Calculated properties

Crystal	Symmetry	Functional	Remark	Formation energy from the elements [eV per atom]	observed
W2Si	I4/mcm, No. 140	DFT (r2SCAN)	-	-0.14	-
Sr2Bi2Te5	P-3m1, No. 164	r2SCAN+rVV10	-	-1.02	-
Ba2Ag3In	Cm, No. 8	DFT (r2SCAN)	-	-0.33	-
NaSr2AcTe4	P2/m, No. 10	r2SCAN+rVV10	-	-1.83	-
TiTa2Mo	Fm-3m, No. 225	RPA@r2SCAN	-	-0.02	-
Ti2RuCu	Fm-3m	vdW-DF2	-	-0.40	-
cubic spinel Zn2GeO4	-	DFT (r2SCAN)	-	-1.71	-
Sr2Cu4BiAs3	P-4m2, No. 115	DFT (r2SCAN)	-	-0.52	-
Zn5SSe4	I-4m2	DFT (r2SCAN)	-	-0.87	-
CoNi4Cu11	R3m, No. 160	DFT (r2SCAN)	-	0.04	-
La2Bi4O9	C2, No. 5	DFT (r2SCAN)	-	-2.09	-
celestine (SrSO4)	Pnma, No. 62	hybrid DFT (HSE06)	-	-2.31	formation enthalpy -2.5101 eV/atom (298 K)
FrK2F3	P-3m1, No. 164	DFT (r2SCAN)	-	-2.84	-
BaCaPI	R3m, No. 160	r2SCAN+rVV10	-	-1.65	-
C4H3N3O4	P21/c, No. 14	r2SCAN+rVV10	-	-0.42	-
InGaPSb	Pmmm, No. 47	hybrid DFT (HSE06)	doubtful: it includes the strain energy of another functional's geometry	0.31	-